{"compound": "Sn3Si2", "space_group": "R3m, No. 160", "system": "-0.8% uniaxial deformation along [11-20]", "method": "N12", "energy relative to the unstrained cell [meV/atom]": 0.374, "uniaxial stress, positive in tension [GPa]": -0.583}